Computed values

Task: estimate the r2SCAN+U result for Ba3Fe2O9Zr (space group No. 164).
Answer: average Bader volume per Ba atom 20.7 Å^3, average Bader volume per Fe atom 7.2 Å^3, average Bader volume per Zr atom 9.8 Å^3 and average Bader volume per O atom 12.4 Å^3

Q: What does r2SCAN+rVV10 give for AgPd4Te8 (space group No. 216)?
A: The average Bader volume per Ag atom is 24.8 Å^3, the average Bader volume per Pd atom is 17.9 Å^3 and the average Bader volume per Te atom is 32.6 Å^3.

Task: estimate the r²SCAN result for K3LiO8Se2 (space group No. 164).
Answer: average Bader volume per K atom 18.3 Å^3, average Bader volume per Li atom 3.6 Å^3, average Bader volume per Se atom 8.1 Å^3 and average Bader volume per O atom 16.8 Å^3

Q: What does r2SCAN+U give for BaCs2O7U2 (space group No. 139)?
A: The average Bader volume per Cs atom is 34.6 Å^3, the average Bader volume per Ba atom is 23.4 Å^3, the average Bader volume per U atom is 15.3 Å^3 and the average Bader volume per O atom is 15.4 Å^3.

Q: What does r²SCAN give for Al2CLa6 (space group No. 225)?
A: The average Bader volume per La atom is 27.8 Å^3, the average Bader volume per Al atom is 40.9 Å^3 and the average Bader volume per C atom is 15.2 Å^3.

Task: estimate the r2SCAN+rVV10 result for C9H9BrO (space group P21/c).
Answer: average Bader volume per C atom 9.9 Å^3, average Bader volume per H atom 6.0 Å^3, average Bader volume per O atom 16.8 Å^3 and average Bader volume per Br atom 36.8 Å^3

Task: estimate the r²SCAN result for BrCl4NSc4 (space group No. 12).
Answer: average Bader volume per Sc atom 11.1 Å^3, average Bader volume per N atom 16.0 Å^3, average Bader volume per Br atom 31.3 Å^3 and average Bader volume per Cl atom 27.1 Å^3

Task: estimate the r2SCAN+rVV10 result for Cd(CH4N2S)2(SCN)2·2H2O (space group No. 2).
Answer: average Bader volume per Cd atom 16.1 Å^3, average Bader volume per C atom 8.3 Å^3, average Bader volume per O atom 19.4 Å^3, average Bader volume per N atom 17.0 Å^3, average Bader volume per H atom 2.7 Å^3 and average Bader volume per S atom 28.4 Å^3